First-principles data

Compound & Space group & System & Theory & Static ω_min in the supercell (SCPH, r2SCAN-corrected ML potential, T = 300 K) [1/cm] & Static-limit frequency of the lowest-lying mode that doubles the unit cell, from SCPH at 300 K with a machine-learned potential corrected to the r2SCAN level [1/cm] & Static-limit frequency of the softest q = 0 optical phonon at 300 K from SCPH with a machine-learned force field corrected to r²SCAN [1/cm] & Lowest optical ω_static(Γ), if polar (SCPH, 300 K, r2SCAN-corrected MLP) [1/cm] & Degree of anharmonicity at 300 K with zero-point vibrations included (SCPH, ML potential corrected to r2SCAN) & Equilibrium volume at 300 K (SCPH, r2SCAN-corrected MLIP) [Å^3/atom] \\
\hline
Zn4BeS5 & I-4m2 & temperature: 300 & self-consistent phonons (a learned potential corrected by r2SCAN+rVV10, on DFT's structure as the potential relaxed it when warm) & 23 & 42 & 71 & 71 & 0.24 & 18.46 \\